| compound | space group | method | remark | result |
|---|---|---|---|---|
| Rb$_{2}$SrBe$_{2}$H$_{8}$ | R-3m, No. 166 | r²SCAN+rVV10 | - | distance to the convex hull 31 meV per atom; cohesive energy 2.74 eV per atom; density ρ 2.74 g cm⁻³ |
| ordered K$_{1.5}$Na$_{0.5}$WO$_{4}$ | C2/c, No. 15 | r²SCAN + spin-orbit coupling | - | spin-splitting energy ΔE (VB) 0.00 meV; spin-splitting parameter α of the valence band 0.00 eV Å; CB spin splitting 0.00 meV; linear spin-splitting coefficient of the conduction band 0.00 eV Å |
| YNiGa$_{5}$ | P4/mmm, No. 123 | r2SCAN | - | absorptive part of the interband relative permittivity at 3 eV 17; absorptive part of the interband relative permittivity at 5 eV 7.0 |
| Sr$_{2}$Zn$_{2}$In | C2/c, No. 15 | r2SCAN | - | volume 27.6 Å³ per atom |
| MnCo5Ga2 | I4/mmm | PBEsol+DMFT at 600 K with a fixed double counting | - | minimum of the magnetic-ion character at the VBM and at the CBM (DMFT, 0 if gapless or if the gap is set by a wide band) 0.00 % |
| CS2 | P42/mnm | DD-RSH-CAM | - | calculated direct band gap 5.879 eV |
| ZrNbB$_{4}$ | P6/mmm, No. 191 | linear response in PBEsol | - | electron-phonon coupling constant 0.33 |
| SrMoO$_{3}$ | P-1, No. 2 | r²SCAN+U | without LO-TO splitting | highest optical phonon frequency at Γ 752 cm^-1 |